Calculated properties

r2SCAN+U gives olivine-type lithium manganese arsenate a magnetic moment of 0.00 μB/formula unit.
r²SCAN predicts that LiCu(SO4)(OH) (space group P21/m) has a total magnetic moment per formula unit of 1.00 μB.
r²SCAN gives Ra4Pb3Sn intermetallic (space group Pmm2) a net magnetic moment of 0.00 μB per formula unit.
r²SCAN gives PdIn6Sn2 intermetallic (space group Amm2) a net moment per formula unit of 0.00 μB.
r²SCAN gives Sr8V6O19 (space group Pmmm) (remark: the magnetic order is undecided) a net moment per formula unit of 0.63 μB.
r²SCAN gives dysprosium sesquisulfide (space group R-3c) (remark: 4f moments left out) a net moment of 0.00 μB/formula unit.
HISS predicts that Fe4Co6Ni5Pd (space group P1) (remark: another spin order may be lower) has a net magnetic moment of 28.14 μB per formula unit.
r²SCAN predicts that ThSF2 (space group Cmcm) has a total spin moment of 0.00 μB per formula unit.
r2SCAN+rVV10 gives HgZnSnTe4 (space group I-4) a net moment of 0.00 μB per formula unit.
GGA-PBEsol gives Fe3Rh2PtNi2 (space group Cm) (remark: another spin order may be lower) a total spin moment of 10.46 μB/formula unit.
r2SCAN0 gives scandium(III) oxide (space group C2/m) a magnetic moment of 0.00 μB per formula unit.
r2SCAN+rVV10 gives Bi2Cu2ScO4S2 (space group I4/mmm) a total magnetic moment of 0.00 μB per formula unit.
HSE gives CrFe4Pd intermetallic (space group F-43m) a total spin moment of 16.33 μB/formula unit.
r2SCAN+rVV10 predicts that WBi intermetallic (space group Pmma) has a total spin moment per formula unit of 0.00 μB.
r²SCAN predicts that molybdenum gallium carbide (Mo3GaC) (space group Pm-3m) has a total spin moment of 0.00 μB per formula unit.
r²SCAN predicts that iron aluminum germanide (Fe4AlGe) (space group C2/m) has a magnetic moment per formula unit of 10.04 μB.
HISS predicts that Nb3CoMo4 intermetallic (space group P4/mmm) (remark: another spin order may be lower) has a net moment of 2.30 μB/formula unit.
r²SCAN predicts that Li2LaSe2I (space group P-3m1) has a total magnetic moment of 0.00 μB per formula unit.
LDA+U predicts that hafnium titanium vanadium oxide (Hf2TiVO8) (space group Pmm2) (remark: another spin order may be lower) has a total spin moment of 1.00 μB per formula unit.
GGA-PBEsol gives copper tin oxide (CuSnO2) (space group I4mm) a total magnetic moment per formula unit of 0.00 μB.
r²SCAN gives CrFeB4 (space group Pmmn) a magnetic moment per formula unit of 0.00 μB.
GGA-PBE gives LaGeTe (space group I4/mmm) a total spin moment of 0.00 μB/formula unit.
r²SCAN gives LiCu2PSe4 (space group I-42m) a magnetic moment of 0.00 μB per formula unit.
PBEsol+SOC gives TiVFeCo intermetallic (space group F-43m) (remark: another spin order may be lower) a net moment per formula unit of 1.74 μB.